Calculated properties

Fe4Mo5NaO20 (P-1) by hybrid DFT (HSE06) => computed minimum direct band gap 1.11 eV
TiCoNi4Al4 (Cm) by DFT-PBEsol => average volume per atom 11.9 Å3/atom
Nb3Al2C(110)/Re(0001) stack by r2SCAN+rVV10 => work of separation W_sep 4.28 J/m^2, minimum atom–atom distance between film and substrate 2.11 Å, contact potential difference Φ(Nb3Al2C) − Φ(Re) -0.97 eV
Pnnm FeSe2(001) on P-3m1 ZrSe2(0001) by r2SCAN+rVV10 => work of separation W_sep 0.304 J/m^2, minimum atom–atom distance between film and substrate 3.24 Å, interface dipole barrier -0.306 eV
film of AgInS2(103) on CuGaSe2(103), lattice match 3 by r2SCAN+rVV10 with dielectric-dependent hybrid r2SCAN band edges (remark: not checked against measurements) => valence band lineup (AgInS2 measured from CuGaSe2) -0.82 eV, conduction band lineup (AgInS2 measured from CuGaSe2) -0.39 eV
B3O6Y (Pbcn), (100) surface plane by r2SCAN+rVV10 => surface IP 7.85 eV
CdO4S (Pmn21), at the lattice parameters of MgSO4 by DD-r2SCANH => computed smallest valence-to-conduction band gap at the same k-point 7.973 eV
O8PuRbV2 (C2/m) by r2SCAN shifted to the HSE06 gap => index of refraction at 589 nm along a principal axis tilted 42° from a 2.01, index of refraction for b-polarized light (589 nm) 2.02, refractive index at 589 nm at 38° to the c axis 2.03
AuMgZn2 (Cmcm) by DFT (r2SCAN) => interband ε2 at 0.5 eV 78, interband ε2 at 0.75 eV 61, interband ε2 at 1 eV 45, interband ε2 at 1.25 eV 38, interband ε2 at 1.5 eV 34, interband ε2 at 2 eV 18
antifluorite Cl6K2Pt, Li in an interstitial position by r2SCAN+rVV10 with HSE06 band edges (remark: further charges may be stable) => (0/+) defect level above the top of the valence band 2.14 eV, donor ionization energy (0/+) 0.92 eV
ordered Ba0.75Ca0.25Al2 (R3m) by DFT (r2SCAN) => C11 92.9 GPa, C12 24.4 GPa, C13 23.6 GPa, C33 91.9 GPa, C44 31.9 GPa, C14 -2.0 GPa
InPt2Sr8 (C2/m) by DFT (r2SCAN) => Sr 4d partial density of states at the Fermi level per eV per Sr atom 0.69, Pt 5d partial density of states at the Fermi level per eV per Pt atom 0.096, In 5s partial density of states at the Fermi level per eV per In atom 0.031, In 5p partial density of states at the Fermi level per eV per In atom 1.47
Ag8Al7Sn (Cm), far pair by DFT-PBEsol => average DOS within approximately ±0.4 eV of the Fermi level 0.292 states/eV per atom
Ti7N6 (R-3) by DFT (r2SCAN) => G 168 GPa, modulus of elasticity in tension 412 GPa
Co3Ga (Pmmn) by DFT (r2SCAN) => bare plasma frequency ωpl 5.83 eV, vF,rms 4.70 ×10⁵ m/s, interconnect figure of merit ρλ 9.65 ×10⁻¹⁶ Ω m², minimum plasma energy ħω_p 5.47 eV, largest principal value of ωp 6.50 eV, resistivity–mean free path product along the best axis 8.10 ×10⁻¹⁶ Ω m²
PdGaTeO6 (C2/c), at 600 K by DFT (r2SCAN) => wavenumber below which vibrational modes carry 50% of the heat current 78 cm⁻¹, wavenumber below which vibrational modes carry 90% of the heat current 193 cm⁻¹
SrIrF6 (R-3) by GW (G₀W₀@r2SCAN) => magnitude of the valence-band-edge exchange splitting 0.33 eV, absolute energy difference between the majority- and minority-spin CBMs 3.07 eV, quasiparticle renormalization factor Z at the VBM 0.78, QP renormalization factor Z_CBM 0.76
CdSe0.5Te0.5/In0.5Ga0.5Sb interface, coherently strained to (110)-oriented In0.5Ga0.5Sb by HSE06+SOC (remark: this method failed a lab check: barrier for electrons) => conduction band lineup (In0.5Ga0.5Sb measured from CdSe0.5Te0.5) 0.0508 eV
AuIr4Sc5 (P4/mmm) by DFT (r2SCAN) => g(EF) 0.28 per eV per atom
Pt2Se6Sn (C2/m) by r2SCAN+rVV10 => avg. NN distance at the Sn site (6 neighbors) 2.701 Å
CuO7RaTe2 (Ama2) by DFT (r2SCAN) => first-neighbor distance r(Te–O) 1.87 Å, first-neighbor distance r(Cu–O) 1.94 Å, first-neighbor distance r(Ra–O) 2.82 Å
Cu3SbSe4 (I-42m) by the Boltzmann equation for a metal (on r2SCAN's electron-phonon coupling, with PBEsol's spin-orbit correction) => electron λ_mfp (300 K, r2SCAN, any SOC correction applied) 7.4 nm, ρph(300 K) from r2SCAN with any SOC correction 84.01 μΩ-cm, r2SCAN resistivity of a square wire of width 8 nm at 300 K, including any spin-orbit correction 128.1 μΩ-cm, τ_Drude (300 K, r2SCAN, SOC-corrected where applicable) 20.3 fs, resistivity along the most resistive direction divided by that along the least resistive (r²SCAN, any spin-orbit correction included) 1.49, phonon-limited resistivity at 300 K along the most conductive direction (r2SCAN, with any spin-orbit correction) 74.77 μΩ-cm
AgGa3As2Se2 (P-4m2), at 600 K by DFT (r2SCAN) => κL along a 1.4 W/m·K, κph ∥ b 1.4 W/m·K, κph ∥ c 0.50 W/m·K
Rb2ScSi4O10F (I4/m), at 300 K by DFT (r2SCAN) => κ-weighted median phonon speed 2.2 km/s